First-principles data

Compound	Space group	Method	Remark	Heat of formation [eV per atom]
Mg$_2$NbRh$_4$In	P4/mmm	r2SCAN	-	-0.63
Mo$_2$CuGa	Pmmm	PBEsol	-	0.09
Zn3Hg2Te5	R3m	PBEsol	-	-0.28
TiPtCuAu	I$\bar{4}$m2	r2SCAN	-	-0.51
BaIrGeO6	P312	PBEsol	not the ground state; doubtful	-1.61
As4Se3	R-3m	LDA	doubtful: it includes the strain energy of another functional's geometry	-0.08
Ge$_9$Si	I$\bar{4}$	LAK	doubtful: it includes the strain energy of another functional's geometry	0.02
ScZrPt$_6$	P4/mmm	r2SCAN	-	-1.13
Na$_2$CaTi$_3$W$_3$FeCo$_5$As$_9$	Cm	r2SCAN	-	-0.54
BAl$_4$P$_4$As	R3m	PBEsol	-	-0.33
In2Ga2P3Sb	Cmm2	r2SCAN+rVV10	-	-0.30
W3Ru3Cd	P-3m1	r2SCAN	-	0.16
BaCuScTe$_2$Se	Cmcm	r2SCAN+rVV10	-	-1.49
SrAuAs	P6$_3$/mmc	r2SCAN	-	-1.06
Zr$_7$P$_4$	C2/m	r2SCAN	-	-1.29
Sc3FeC4	Immm	r2SCAN	-	-0.50
Ta$_6$MoFe	I4/mmm	r2SCAN	-	-0.05
K2ErSbTe4	P2/m	r2SCAN+rVV10	-	-1.12
Y$_2$Pd$_5$Pt$_5$	Pmmm	r2SCAN	-	-0.66
Y$_2$Bi$_2$O	C2/m	r2SCAN+rVV10	-	-1.86
Sr$_2$Y$_2$O$_4$IBr	P4mm	PBEsol	-	-2.92
K$_3$Ag$_3$As$_2$	R$\bar{3}$m	r2SCAN+rVV10	-	-0.43
TiPtSSe$_3$	P3m1	r2SCAN	doubtful: it includes the strain energy of another functional's geometry	-0.87
SnZrTiSe$_6$	Cm	r2SCAN+rVV10	-	-1.06
Sr$_2$Au$_3$Si	Pmm2	r2SCAN	-	-0.73
Rb$_3$PbSn$_2$Cl$_9$	P$\bar{3}$m1	r2SCAN+rVV10	-	-1.66
LaBeTiN$_3$	P2$_1$/m	r2SCAN	-	-1.52
Ba8AgP5	P21/m	r2SCAN+rVV10	-	-1.10
BaCuSb2	P4/nmm	r2SCAN+rVV10	-	-0.63
KBe2VF8	R-3	r2SCAN+U	-	-3.35
NbCo$_6$Sn$_3$	P6$_3$/m	r2SCAN	-	0.16
Ta$_2$W$_2$Ag	I4/mmm	vdW-DF2	doubtful: it relaxed to a cell whose proportions differ from the given one's by over 8%	0.24